Calculations on AlGeSbO6 (P312) with a calculation of effective masses (r²SCAN on HSE06's structure, without spin-orbit coupling) (remark: or more) yield an energy separation to the next conduction band at the CBM of 5.00 eV and a smallest r2SCAN-calculated vertical energy difference between the electron band and the next band near the CB edge of 5.00 eV.